Simulation summary

Nb2S3 (P-31m) by r2SCAN → net moment per formula unit 0.00 μB
CaAlSi4 (R-3m) by r2SCAN → net moment per formula unit 0.00 μB
Pd2Au3 (Cmcm) by r2SCAN → net moment per formula unit 0.00 μB
Ti3FeCoZn (I4/mmm) by r2SCAN (remark: doubtful; another spin order may be lower) → net moment per formula unit 0.93 μB
S4Cl (Imm2) by r²SCAN+rVV10 → net moment per formula unit 0.00 μB
CuCd2InSe4 (Cm) by r²SCAN+rVV10 → net moment per formula unit 0.00 μB
Re2SeS3 (P-1) by r2SCAN → net moment per formula unit 0.00 μB
Fe2OsAl (F-43m) by r2SCAN → net moment per formula unit 5.95 μB
Fe2CoPt2Ni3 (Pmmm) by r2SCAN (remark: another spin order may be lower) → net moment per formula unit 11.24 μB
Li2PdSi2 (I4_1/amd) by r2SCAN → net moment per formula unit 0.00 μB
Li3CaGa2 (C2/m) by r2SCAN → net moment per formula unit 0.00 μB
ScCrO3 (R-3) by HSE06 → net moment per formula unit 0.00 μB
Mn2OSe (R-3m) by PBE → net moment per formula unit 0.00 μB
Y2Cr2Al2O9 (Pbam) by PBE+U → net moment per formula unit 0.00 μB
SmRh2Si2 (I4/mmm) by r2SCAN (remark: 4f moments left out) → net moment per formula unit 0.00 μB
Sc4Ta2C5 (C2/m) by r2SCAN (remark: the magnetic order is undecided) → net moment per formula unit 0.72 μB
Fe3Ti2O8 (C2/m) by r2SCAN → net moment per formula unit 0.00 μB
Cs2HfTe3 (Cmcm) by r²SCAN+rVV10 → net moment per formula unit 0.00 μB
Li4Ba3As4 (Immm) by r²SCAN+rVV10 → net moment per formula unit 0.00 μB
Pd6NiBi (P4/mmm) by PBEsol (remark: another spin order may be lower) → net moment per formula unit 1.22 μB
VPt2Al (Fm-3m) by HSE06 (remark: another spin order may be lower) → net moment per formula unit 2.37 μB
Co2Ni3 (Immm) by PBEsol (remark: another spin order may be lower) → net moment per formula unit 5.09 μB
Ca2CoFeO6 (R-3) by r²SCAN+U → net moment per formula unit 7.0 μB
ScPt2Ni (P4/mmm) by LDA → net moment per formula unit 0.19 μB
Ge2Se3 (P-3m1) by optB86b-vdW → net moment per formula unit 0.00 μB
FePt2Au (R-3m) by PBEsol (remark: other calculations of this phase find no net moment) → net moment per formula unit 3.51 μB
CrMnSi2 (Pmn2_1) by r2SCAN (remark: another spin order may be lower) → net moment per formula unit 3.02 μB
InAlS3 (P6_1) by r²SCAN+rVV10 → net moment per formula unit 0.00 μB
ZrVSi (P4/nmm) by r2SCAN → net moment per formula unit 0.00 μB
MgGa2SiP4 (I-4) by r2SCAN → net moment per formula unit 0.00 μB
SrRuCoO6 (P312) by HSE06 (remark: other calculations of this phase find no net moment) → net moment per formula unit 1.00 μB
Na2La2Cu(BO3)3 (Ima2) by r2SCAN → net moment per formula unit 0.00 μB